First-principles data

Calculations on GeO2 (Pnma) with derived from DFT (r²SCAN) yield an energy gap Eg of the r²SCAN calculation used as input to G₀W₀ of 3.00 eV. Calculations on BaPO3F (P21/c) with DFT-r2SCAN yield a frequency ω of the strongest infrared-active mode of 1126 1/cm, an integrated molar absorption coefficient of the strongest IR band of 731 km/mol, a total intensity of the IR-active modes of 2862 km/mol and a highest polar longitudinal optical phonon frequency of 1220 1/cm.